Calculated properties

We ran SOGGA on KNa2Au3SbAs in R3m and found that its cell volume (hexagonal axes, Z = 3) is 578.8 Å³.